Calculated properties

Within HSE06+D3, In3AlN4H2Cl2 (P21/m) is found to have a unit cell volume (24 atoms) of 331.2 Å³.

Within PBEsol, BaCa$_3$Pd (P6$_3$/mmc, No. 194) is found to have a cell volume V of 379.0 Å³, a number of formula units Z of 2 and a volume per atom of 37.90 Å³.

Within MACE-MPA-0 (machine-learned potential), Pb$_2$CGe (R3m, No. 160) is found to have a unit-cell volume (hexagonal axes) of 301.2 Å³ and a number of atoms in the cell of 12.

Within PBEsol, MgAu$_8$ (I4/mmm, No. 139) is found to have a unit cell volume (Z = 2) of 304.3 Å³ and a volume per atom of 16.91 Å³.

Within r²SCAN, SnGe$_3$Pb$_{10}$ (R3m, No. 160) is found to have a unit cell volume (hexagonal axes) of 1555 Å³, a number of formula units Z of 3 and a volume per atom of 37.03 Å³.

Sr$_2$TiSnO$_6$ (P4/mmm, No. 123) was studied in PBEsol+U, where its unit cell volume (10 atoms) equals 126.2 Å³.

CaPtNiSi$_2$ (I$\bar{4}$m2, No. 119) was studied in r²SCAN, where its unit cell volume (10 atoms) equals 163.0 Å³.

RbCsSc$_2$S$_4$ (P$\bar{6}$m2, No. 187) was studied in WC, where its volume of the unit cell equals 193.2 Å³ and its number of formula units Z equals 1.

thortveitite-type Zn$_2$V$_2$O$_7$ was studied in r2SCAN+rVV10, where its unit-cell volume (Z = 2) equals 262.7 Å³.

ScPtCuTl (F$\bar{4}$3m, No. 216) was studied in LDA, where its unit-cell volume (Z = 4) equals 264.8 Å³.

NaInSeS (R3m, No. 160) was studied in r²SCAN, where its volume of the unit cell (hexagonal axes) equals 269.0 Å³, its number of formula units Z equals 3 and its volume per atom equals 22.42 Å³.

Within PET-OMat-S (machine-learned potential), B2 LiMg (Pm$\bar{3}$m, No. 221) is found to have a unit cell volume of 40.10 Å³ and a number of atoms in the cell of 2.